Calculated properties

CaPt2Ga7 [I4/mmm] by r²SCAN → conventional cell volume (Z = 2) 365.2 Å³
rhombohedral RbScPBr [R3m] by MACE-MPA-0 (machine-learned potential) → conventional cell volume (hexagonal axes) 340.9 Å³, number of formula units Z 3, volume per atom 28.41 Å³
monoclinic C24H16Mo3N4O9 [C2] by r2SCAN+rVV10 → conventional cell volume (Z = 2) 1279 Å³
K3Tl3Pb2 [R-3m] by r2SCAN+rVV10 → conventional cell volume (hexagonal axes, 24 atoms) 842.6 Å³
monoclinic Zr7Ni2As8 [Pm] by r²SCAN → conventional cell volume 339.3 Å³, number of atoms in the cell 17
cubic Y2RhAu [Fm-3m] by PBE → conventional cell volume (16 atoms) 349.4 Å³
akimotoite (MgSiO3) by LDA → conventional cell volume (hexagonal axes) 257.1 Å³, number of formula units Z 6
BaLiAgGeSe4 [I-4] by WC → conventional cell volume (16 atoms) 412.7 Å³